r2SCAN+U gives Cu2V3W(PO4)6 (P1) a volume of the conventional unit cell (36 atoms) of 450.4 Å³. BLYP predicts that Ti2WRh (P4/mmm) has a cell volume V (4 atoms) of 64.50 Å³. PBE gives LaB6 (Pm-3m) a unit cell volume of 71.61 Å³ and a number of formula units Z of 1. HSE06+D3 predicts that BrCl (Cmcm) has a volume of the conventional unit cell (8 atoms) of 232.4 Å³.